{"formula": "hexagonal zinc telluride", "sg": "P6_3mc", "case": "In-for-Zn substitution", "xc": "DD-RSH-CAM", "transition level (+1/-1) above E_v [eV]": 2.05, "transition level (+1/-1) below E_c [eV]": 0.79}
{"formula": "triclinic Nb2Se9", "sg": "P-1", "case": "P-for-Se substitution, Wyckoff position 2i (0.08, 0.84, 0.17)", "xc": "HSE06", "acceptor level (0/-1) above E_v [eV]": 0.90, "acceptor level (0/-1) below E_c [eV]": 0.58}
{"formula": "a-InGaZnO4", "case": "P-for-O substitution, arithmetic mean over sites", "xc": "HSE06", "remark": "this method failed its lab check; a learned potential made the glass; often metastable", "donor level (+1/0) above E_v [eV]": 3.28, "donor level (+1/0) below E_c [eV]": -0.59}
{"formula": "monoclinic AgIn(SO4)2", "sg": "C2/m", "case": "Ag self-interstitial", "xc": "HSE06", "transition level (+1/-1) above E_v [eV]": 3.16, "transition level (+1/-1) below E_c [eV]": 1.15}